Crystal	Symmetry	Functional	Result
CoF₆Sn	R3̄	PET-OMat-S (machine-learned potential)	volume of the conventional unit cell (hexagonal axes, Z = 3) 347.7 Å³; volume per atom 14.49 Å³
Ta4MoSe9S	R3m	r2SCAN+rVV10	cell volume (hexagonal axes) 975.6 Å³; number of atoms in the cell 45
KS₃Tl₅	Cm	r2SCAN+rVV10	volume of the unit cell (Z = 2) 528.1 Å³; volume per atom 29.34 Å³
cassiterite (O₂Sn)	-	PBEsol	cell volume (Z = 2) 76.24 Å³
Na2Li2SrP2	R-3m	SevenNet-l3i5 (machine-learned potential)	unit cell volume (hexagonal axes) 444.7 Å³; number of formula units Z 3
ScGeTe3	P-31m	PET-OMat-S+D3(BJ) (machine-learned potential)	unit cell volume (10 atoms) 294.4 Å³
Ge₉Pb	Imm2	RPBE	cell volume 527.2 Å³; number of atoms in the cell 20
GeLaMn	P4/nmm	BEEF-vdW	unit cell volume (Z = 2) 129.7 Å³
LiCa2CuBi4	P-4m2	r2SCAN+rVV10	conventional cell volume 207.4 Å³; number of formula units Z 1
Al₃CuMn₂	P4/mmm	PBEsol	conventional cell volume (6 atoms) 76.36 Å³
RbAuCl4	C2/c	MS2	unit-cell volume (Z = 4) 727.0 Å³; volume per atom 30.29 Å³
CaTaSbO6	F-43m	MACE-MPA-0+D3(BJ) (machine-learned potential)	cell volume V (36 atoms) 488.3 Å³; volume per atom 13.56 Å³